Simulation summary

- Fe2NF (R3m): PBEsol volume of the conventional unit cell (hexagonal axes, Z = 3) 129.0 Å³
- BrILa (#11): HSE06+D3(BJ) unit cell volume 205.4 Å³, number of atoms in the cell 6
- Fe₂Mn₂O₇ (#227): r²SCAN volume of the conventional unit cell 837.8 Å³, number of atoms in the cell 88
- Br₂I₂K₂Ni (#139): r2SCAN+rVV10 volume of the conventional unit cell (14 atoms) 447.6 Å³, volume per atom 31.97 Å³